r2SCAN gives YRu3B2 in P6/mmm a total magnetic moment per atom of 0.00 μB per atom.
r2SCAN gives YAgSi in P-62m an Y 4d orbital occupancy per atom of 2.2, an Y 4d-band center vs. E<sub>F</sub> (occupied states) of -2.57 eV, an Ag 4d orbital occupancy per atom of 9.7, an Ag 4d-band center vs. E<sub>F</sub> (occupied states) of -5.35 eV, a Si 3p orbital occupancy per atom of 3.4 and a Si 3p-band center vs. E<sub>F</sub> (occupied states) of -2.52 eV.